Simulation summary

According to r2SCAN meta-GGA, Ca6IrAg5 (space group Cmmm) has a bulk modulus of 45 GPa. At the OFR2 level, LiIn3 (space group I4/mmm) shows a formation energy of -0.18 eV/atom. According to the Bethe-Salpeter equation for an X-ray absorption spectrum (on r2SCAN's bands), tetragonal trifluorosulfonium tetrafluoroborate (space group I-42m) (element: S) has a cross-section at the first peak of the S K edge by the Bethe-Salpeter equation of 1.46 Mb. At the DFT-LDA level, orthorhombic Fe4Pt3Ni intermetallic (space group Pmmm) shows a density of states within about 0.2 eV of the Fermi level of 0.789 states/eV per atom, a spin polarisation near the Fermi level of -28.35 % and a largest spin moment on one atom of 2.816 μB. According to r2SCAN meta-GGA, hexagonal yttrium rhodium gallium silicide Y3Rh9Ga3Si2 (space group P-62m) has a field gradient Vzz (Si) of -1.26 ×10²¹ V/m² and a field gradient's asymmetry (Si) of 0.00. According to HSE06 hybrid DFT, a silicon atom occupying an aluminum site (Si_Al) in a-Al–Hf–O (25 at.% Al, 12.5 at.% Hf and 62.5 at.% O) (remark: this method missed its lab check; a learned potential made the glass) has a standard deviation over sites of the vertical level above valence band (charge -1 to 0) of 0.30 eV. According to r2SCAN meta-GGA, orthorhombic lanthanum rhodium germanide La2RhGe (space group Amm2) has a field gradient Vzz (Rh) of -9.15 ×10²¹ V/m², a field gradient's asymmetry (Rh) of 0.40, a field gradient Vzz (Ge) of -4.32 ×10²¹ V/m², a field gradient's asymmetry (Ge) of 0.68, a quadrupole coupling size (Ge) of 20.5 MHz and a highest NQR line (Ge) of 3.28 MHz. According to r2SCAN meta-GGA, orthorhombic V2Rh3Pt intermetallic (space group Cmmm) has a longest distance from Pt to its first shell of neighbours of 2.701 Å. At the r2SCAN meta-GGA level, NdCoH6 (space group R-3m) shows a mean Bader basin volume (Nd) of 17.6 Å³, a mean Bader basin volume (Co) of 10.7 Å³ and a mean Bader basin volume (H) of 6.0 Å³. At the r2SCAN meta-GGA level, orthorhombic strontium germanide Sr7Ge6 (space group Pnma) shows an electrons per atom (filled shells, Ge 4s) of 1.6, a band centre from the Fermi level (filled shells, Ge 4s) of -7.71 eV, an electrons per atom (filled shells, Ge 4p) of 3.7 and a band centre from the Fermi level (filled shells, Ge 4p) of -1.53 eV. At the PBEsol+SOC level, cubic CrCo2Al intermetallic (space group Fm-3m) (+2% (001) biaxial strain) shows a magnetic moment of 0.75 μB/atom. In the lab, unstrained CrCo2Al (Fm-3m) shows a saturation moment per atom of 0.325 μB (low temperature compared to Tc, SQUID magnetometry). According to r2SCAN+rVV10 shifted to the HSE06 gap, rhombohedral potassium gold antimonide K3Au3Sb2 (space group R-3m) has a refractive index at 589 nm (across c) of 4.35 and a refractive index at 589 nm (along c) of 4.84. At the r2SCAN+rVV10 level, P21/m MoTe2(001) on F-43m GaAs(110) shows a shortest distance across of 3.43 Å and an interface dipole of -0.03 eV. According to r2SCAN+rVV10, the (112) surface of orthorhombic Na2S·5H2O (space group Cmcm) has a surface energy of 0.39 J/m2. According to GGA-PBEsol, the (010) surface of orthorhombic InGa2N2As (space group Imm2) (7.3 Å thick layer) (remark: doubtful) has a work function of 3.92 eV. According to r2SCAN meta-GGA, tetragonal ordered CaIn0.5Al0.5 (space group P4/mmm) has a colour CIELAB (L*) of 80, a colour CIELAB (a*) of 8, a colour CIELAB (b*) of -5 and a colour CIELAB (C*) of 9.